DFT results

compound	symmetry	functional	calculated energy band gap [eV]	measured
Pd4AuHg2Sn	#123	r²SCAN	0.0	-
HfAu2Sn	#225	PBEsol	0.0	-
CsSnI3	#62	HSE06	1.1	-
K2Pd(CN)4	P21/c	HSE06	5.5	-
LiZnAuSn	#216	LDA	0.0	-
Tl2HgHfSe4	#121	HSE06	1.7	-
zinc-blende GaP	-	GW (G₀W₀@LDA)	2.2	band gap = 2.2 eV (zincblende, 300 K)
K2LuScS4	#10	HSE06	3.0	-